## TaMn (Pm-3m, no. 221)
r²SCAN results
volumetric mass density: 13.87 g cm⁻³
energy relative to competing phases: -50 meV atom⁻¹
cohesive energy of the solid: 5.72 eV atom⁻¹
electronic DOS g(EF): 0.22 per eV per atom

## Sr3Mg2Zn7 (R-3m, no. 166)
r²SCAN results
stiffness coefficient c11: 75.1 GPa
stiffness coefficient c12: 27.7 GPa
stiffness coefficient c13: 26.1 GPa
stiffness coefficient c33: 93.1 GPa
stiffness coefficient c44: 18.9 GPa
stiffness coefficient c14: 1.8 GPa

## taaffeite (Mg3BeAl8O16)
r²SCAN results
remark: signs depend on the cell's orientation
piezoelectric strain constant d15: -0.2 pC/N
piezoelectric strain constant d31: 0.1 pC/N
piezoelectric strain constant d33: -0.1 pC/N

## Na2BaSi2O6 (P21)
r²SCAN results
remark: signs depend on the cell's orientation
EO coefficient r32: 0.53 pm/V
EO coefficient r12: -0.43 pm/V
EO coefficient r52: 0.29 pm/V
EO coefficient r61: -0.28 pm/V
EO coefficient r43: 0.20 pm/V
EO coefficient r22: 0.20 pm/V

## Ca2Pt2As (Immm, no. 71)
r²SCAN results
imaginary part of the interband dielectric function at 3 eV: 11
imaginary part of the interband dielectric function at 5 eV: 7.5

## RbCeO(AsO4) (C2/c, no. 15)
r2SCAN shifted to the HSE06 gap results
n (λ = 589 nm, E nearly ⊥ bc): 1.76
b-axis refractive index at 589 nm: 1.81
principal index of refraction at λ = 589 nm with vibration direction 3° from c: 1.95

## cubic V3Ge (100)/orthorhombic germanium selenide (100) interface
r2SCAN+rVV10 results
remark: this method failed a lab check: work of separation
ideal work of separation: 2.25 J m⁻²

## Ni2CuZn3(100) surface (P4/mmm, no. 123), terminated by half a plane of Ni2Cu over 3 Zn
r²SCAN results
WF: 4.23 eV